Calculations on O on P's site in InAl3P4 (P-43m) (in the growth that favours it most) with r²SCAN with HSE06 band edges (remark: further charges may be stable) yield a defect formation enthalpy with the Fermi energy at midgap of 2.64 eV.

Calculations on the orthorhombic Ag₂SnTeS₂(110) surface (Cmc2₁) (AgSnTeS-terminated, with Ag beneath) with r²SCAN+rVV10 yield a calculated Eg(surface) of 0.52 eV.